Simulation summary

| crystal | symmetry | theory | result |
|---|---|---|---|
| Au$_2$GaAl$_6$ | Immm, #71 | r2SCAN meta-GGA | Im ε$_{inter}$ at ħω = 0.5 eV 84; Im ε$_{inter}$ at ħω = 0.75 eV 27; Im ε$_{inter}$ at ħω = 1 eV 15; Im ε$_{inter}$ at ħω = 1.25 eV 9.5; Im ε$_{inter}$ at ħω = 1.5 eV 8.1; Im ε$_{inter}$ at ħω = 2 eV 9.9 |
| ScRh$_5$Ga$_4$ | P4/mmm, #123 | r2SCAN meta-GGA | Im ε$_{inter}$ at ħω = 0.5 eV 28; Im ε$_{inter}$ at ħω = 0.75 eV 33; Im ε$_{inter}$ at ħω = 1 eV 31; Im ε$_{inter}$ at ħω = 1.25 eV 26; Im ε$_{inter}$ at ħω = 1.5 eV 19; Im ε$_{inter}$ at ħω = 2 eV 17 |
| PdBi$_3$ | Im$\bar{3}$, #204 | r2SCAN+rVV10 | Im ε$_{inter}$ at ħω = 3 eV 14; Im ε$_{inter}$ at ħω = 5 eV 4.8 |
| Zn5Ge | Cmmm | r2SCAN meta-GGA | Im ε$_{inter}$ at ħω = 3 eV 8.3; Im ε$_{inter}$ at ħω = 5 eV 2.0 |
| Sc$_3$IrZn$_8$ | R3m, #160 | r2SCAN meta-GGA | Im ε$_{inter}$ at ħω = 0.5 eV 77; Im ε$_{inter}$ at ħω = 0.75 eV 52; Im ε$_{inter}$ at ħω = 1 eV 32; Im ε$_{inter}$ at ħω = 1.25 eV 31; Im ε$_{inter}$ at ħω = 1.5 eV 28; Im ε$_{inter}$ at ħω = 2 eV 20 |
| PtCuZn$_4$ | C2/m, #12 | r2SCAN meta-GGA | Im ε$_{inter}$ at ħω = 3 eV 11; Im ε$_{inter}$ at ħω = 5 eV 7.3 |
| LaZnGa | P6$_3$/mmc, #194 | r2SCAN meta-GGA | Im ε$_{inter}$ at ħω = 0.5 eV 91; Im ε$_{inter}$ at ħω = 0.75 eV 31; Im ε$_{inter}$ at ħω = 1 eV 25; Im ε$_{inter}$ at ħω = 1.25 eV 24; Im ε$_{inter}$ at ħω = 1.5 eV 22; Im ε$_{inter}$ at ħω = 2 eV 16 |
| Ba$_2$Ni$_5$Si$_4$ | C2/m, #12 | r2SCAN meta-GGA | Im ε$_{inter}$ at ħω = 0.5 eV 60; Im ε$_{inter}$ at ħω = 0.75 eV 33; Im ε$_{inter}$ at ħω = 1 eV 25; Im ε$_{inter}$ at ħω = 1.25 eV 18; Im ε$_{inter}$ at ħω = 1.5 eV 15; Im ε$_{inter}$ at ħω = 2 eV 12 |